Calculations on AgCuGe2 (silver copper germanide) [P-3m1] with DFT (PBE) yield a volume of the unit cell of 73.02 Å³ and a number of atoms in the cell of 4.

Calculations on In2W3N6 (indium tungsten nitride) [Cm] with DFT (r2SCAN) yield a volume of the unit cell (Z = 2) of 258.3 Å³ and a volume per atom of 11.74 Å³.

Calculations on lithium hexafluoroarsenate (LiAsF6) [R-3] with DFT (LDA) (remark: doubtful: the pseudopotential, basis or grid may have caused an error) yield a volume of the unit cell (hexagonal axes) of 254.6 Å³ and a number of atoms in the cell of 24.

With TM, we obtain for cobalt monoxide (CoO) [R3m] a volume of the unit cell (hexagonal axes, 6 atoms) of 67.98 Å³ and a volume per atom of 11.33 Å³.